Computed values

* CdO in R3m: PBEsol volume of the conventional unit cell (hexagonal axes) 386.8 Å³, number of atoms in the cell 24, volume per atom 16.12 Å³
* CoGaB2O6 in R-3: r2SCAN cell volume (hexagonal axes) 246.0 Å³, number of atoms in the cell 30, volume per atom 8.200 Å³
* Ni2FeO4 in Fd-3m: PBE (remark: doubtful) cell volume (56 atoms) 533.6 Å³, volume per atom 9.528 Å³
* ordered Cd0.5Hg0.5S0.5Se0.5 in Pmm2: PBEsol volume of the unit cell 106.8 Å³, number of atoms in the cell 4
* AlZr6Ge in C2: r2SCAN volume of the conventional unit cell (Z = 4) 688.6 Å³, volume per atom 21.52 Å³
* Sb2Se2Te in R3m: PBE+D3(BJ) unit-cell volume (hexagonal axes, Z = 3) 415.9 Å³
* TmRbS2 in R-3m: r2SCAN+rVV10 volume of the conventional unit cell (hexagonal axes, Z = 3) 312.5 Å³, volume per atom 26.04 Å³
* Cd2Sb2O7 in C2/m: PBEsol cell volume V (22 atoms) 353.2 Å³
* 3R-NbS2 in R3m: r2SCAN+rVV10 cell volume V (hexagonal axes, 9 atoms) 176.0 Å³
* MnCuS2 in R-3m: SevenNet-0 (machine-learned potential) (remark: not the ground state) unit-cell volume (hexagonal axes, 12 atoms) 182.1 Å³
* AlHg2KS4 in I222: HSE06 unit cell volume (Z = 2) 430.1 Å³, volume per atom 26.88 Å³
* Al2Ni3V in P-3m1: r2SCAN unit cell volume (6 atoms) 71.10 Å³
* Zr7N9 in C2/m: r2SCAN cell volume V (Z = 2) 392.3 Å³
* NiFeMn in P3m1: MACE-MPA-0 (machine-learned potential) unit cell volume 33.39 Å³, number of atoms in the cell 3
* GeBi4Te7 in P-3m1: vdW-DF-cx unit-cell volume (Z = 1) 399.6 Å³
* CaCu5-type Cu5La in P6/mmm: PBEsol unit cell volume 90.44 Å³, number of formula units Z 1